compound, symmetry, case, theory, work function Φ [eV]
tetragonal Rh5Cu, #123, "(1 1 0) surface, t_film = 3.8 Å", r²SCAN+rVV10+SOC, 5.2
La3AgO, Cmcm, (130) surface, r²SCAN+rVV10, 2.8
Ti2V2C3, C2/m, (31-1) surface, r²SCAN+rVV10, 4.2
tetragonal Mg3Hf2TiPt6, #139, (1 0 3) surface, r2SCAN, 4.0
Mn2AlB2 MAB phase, -, (0 4 1) surface, PBEsol, 4.9
Sc5P4S, I4/m, (310) surface, r2SCAN, 3.8
hexagonal TiS, #187, "(10-10) surface, Ti-terminated, with S beneath", r2SCAN, 4.2
monoclinic La2Fe2P2N, #12, "(1 1 0) surface, t_film = 10.4 Å", r²SCAN+rVV10, 2.2
orthorhombic Ti3P, #62, (0 1 1) surface, PBEsol, 3.5
orthorhombic LaCo4Ru, #65, (2 2 1) surface, r2SCAN, 3.5
tetragonal Ni2Pt3Zn, #123, "(1 0 0) surface, terminated by a half-occupied layer of Ni2Zn, with 3 Pt beneath", r2SCAN, 4.6
L12 Fe3Pt, Pm-3m, "(110) surface, ending in half a plane of Fe over FePt", r2SCAN, 4.3
hexagonal CaY2Ag6, #191, "(10-10) surface, t_film = 21.0 Å", LDA, 3.7
orthorhombic Cu2SnTe3, #44, "(1 0 0) surface, t_film = 8.6 Å", PBEsol, 5.0
orthorhombic ScCr6Ge6, #38, "(0 1 0) surface, terminated by 2 Ge, with 2 Cr beneath", r2SCAN, 4.7
Fe2VGa, Fm-3m, "(100) surface, ending in half a plane of Fe over VGa", r2SCAN, 4.0
tetragonal Ti2Al5Ge, #115, (1 1 2) surface, r2SCAN, 4.2
hexagonal LaRu3B2, #191, "(11-21) surface, terminated by a half-occupied layer of Ru, with LaRu2B2 beneath", r2SCAN, 3.4
tetragonal Sc2MgSi2, #127, "(1 1 0) surface, Sc-terminated, with Si beneath", r2SCAN, 2.7
Cu2InGaO4, P-3m1, "(10-11) surface, ending in half a plane of In over O", r2SCAN, 4.9
tetragonal Ni5InP, #123, "(1 0 0) surface, terminated by a half-occupied layer of Ni2In, with Ni3P beneath", r2SCAN, 4.4
tetragonal WPtAu, #129, "(1 0 1) surface, t_film = 8.1 Å", vdW-DF-cx, 5.2
YCoSn, Pnma, (201) surface, r2SCAN, 3.8
orthorhombic MnSn3, #64, "(0 0 1) surface, terminated by a half-occupied layer of Sn, with 4 Sn beneath", r2SCAN, 4.2